Calculated properties

RhPdBi [P4/nmm, #129] by SCAN+rVV10 → cell volume (6 atoms) 110.5 Å³
Ir4RhCu2 [Immm, #71] by r2SCAN meta-GGA → cell volume (Z = 2) 188.6 Å³
NaCdPO4 [I-4] by MACE-MPA-0+D3(BJ) (machine-learned potential) → cell volume 217.9 Å³, number of formula units Z 2
HfNbC2 [P4/mmm, #123] by r2SCAN meta-GGA → cell volume (4 atoms) 47.54 Å³, volume per atom 11.89 Å³
B1 strontium sulfide by r2SCAN meta-GGA → cell volume 221.3 Å³, number of atoms in the cell 8
Ti2AlCu [P4/mmm] by r2SCAN meta-GGA → cell volume (Z = 1) 59.80 Å³
ZrCuSn [P-6m2, #187] by DFT (PBEsol) → cell volume 110.1 Å³, number of formula units Z 2
BaAu2Sn [R-3m] by HSE06 hybrid DFT → cell volume (hexagonal axes) 338.2 Å³, number of formula units Z 3, volume per atom 28.18 Å³
Mn4FeGa [C2/m, #12] by r2SCAN meta-GGA → cell volume 159.8 Å³, number of atoms in the cell 12, volume per atom 13.32 Å³
YHfN2 [R-3m, #166] by optB88-vdW → cell volume (hexagonal axes) 155.3 Å³, number of atoms in the cell 12
Mg2Nb2O7 [C2/m, #12] by DFT-LDA → cell volume 287.0 Å³, number of atoms in the cell 22, volume per atom 13.05 Å³
TiPt2Se3Te3 [P31m] by rev-vdW-DF2 → cell volume (Z = 1) 215.9 Å³
Cd2SnPbAs4 [I-42m] by DFT-LDA → cell volume (Z = 2) 443.6 Å³
MgZnTe2 [I-42d, #122] by DFT (PBEsol) → cell volume (16 atoms) 489.1 Å³
Be3ZnS2Te2 [R3m, #160] by PET-OMat-S+D3(BJ) (machine-learned potential) → cell volume (hexagonal axes) 459.6 Å³, number of atoms in the cell 24
Bi2Zr6O15 [P21, #4] by r2SCAN meta-GGA → cell volume 594.3 Å³, number of atoms in the cell 46, volume per atom 12.92 Å³
ScBiO2 [R-3m, #166] by r2SCAN meta-GGA → cell volume (hexagonal axes, Z = 3) 192.6 Å³, volume per atom 16.05 Å³
Y2BiPuO8 [Cmmm, #65] by r²SCAN+U → cell volume (Z = 2) 348.7 Å³
BaMgBiH [P4/nmm, #129] by DFT-LDA → cell volume 198.2 Å³, number of atoms in the cell 8
Y2AlSi2 [Immm, #71] by PET-OMAD-S (machine-learned potential) → cell volume (10 atoms) 198.3 Å³
dreyerite (bismuth vanadate) by r2SCAN meta-GGA → cell volume 344.8 Å³, number of atoms in the cell 24
Pt2TiO6 [P2/m, #10] by HSE06 hybrid DFT → cell volume 294.1 Å³, number of atoms in the cell 18
Ge5STe4 [R-3m, #166] by MACE-MPA-0 (machine-learned potential) → cell volume (hexagonal axes) 768.6 Å³, number of atoms in the cell 30, volume per atom 25.62 Å³
InCu7O4 [C2/m, #12] by DFT (PBEsol) → cell volume (24 atoms) 331.3 Å³, volume per atom 13.80 Å³
V4Pt [C2/m] by r²SCAN+rVV10 → cell volume 134.0 Å³, number of formula units Z 2, volume per atom 13.40 Å³
TiZrGe [Cmcm] by vdW-DF-cx → cell volume 217.5 Å³, number of atoms in the cell 12
CuAgAl2Se4 [I-4, #82] by DFT (PBEsol) → cell volume (16 atoms) 363.6 Å³
Heusler MgNi2In [Fm-3m] by DFT (PBEsol) → cell volume (16 atoms) 226.7 Å³
LaIr6B4 [P6/mmm] by r2SCAN meta-GGA → cell volume (Z = 1) 158.0 Å³, volume per atom 14.36 Å³
Rb3Na2I5 [Immm] by MACE-MPA-0 (machine-learned potential) → cell volume 869.0 Å³, number of atoms in the cell 20, volume per atom 43.45 Å³
rock-salt CaTe [Fm-3m] by revTPSS → cell volume 259.5 Å³, number of formula units Z 4
AcTlSe2 [R-3m] by MACE-MPA-0 (machine-learned potential) → cell volume (hexagonal axes) 422.9 Å³, number of formula units Z 3